Formula; Symmetry; Method; Result
monoclinic ordered Cd0.25Zn0.75S0.5Se0.5; Cm; r²SCAN+D4; conventional cell volume (16 atoms) 356.1 Å³
tetragonal Ag3F4; I-42d; r2SCAN meta-GGA; "conventional cell volume 377.4 Å³; number of formula units Z 4"